Crystal & Space group & Functional & Remark & Result \\
\hline
non-crystalline Si$_{0.59}$Mg$_{0.41}$O$_{1.59}$ & - & r²SCAN+rVV10 & a learned potential made the glass & harmonic heat capacity (100 K) 0.274 J/(g K); harmonic heat capacity (150 K) 0.446 J/(g K); harmonic heat capacity (200 K) 0.587 J/(g K); harmonic heat capacity (250 K) 0.700 J/(g K); harmonic heat capacity (300 K) 0.792 J/(g K); harmonic heat capacity (400 K) 0.925 J/(g K) \\
CeLaTl$_{2}$S$_{4}$ & P2/m & r²SCAN+rVV10 shifted to the HSE06 gap & - & refractive index at long wavelengths 2.34; electronic permittivity 5.46; refractive index at 589 nm 2.43; birefringence at long wavelengths 0.002; birefringence at 589 nm 0.006; onset of direct absorption at 1 per μm 2.86 eV \\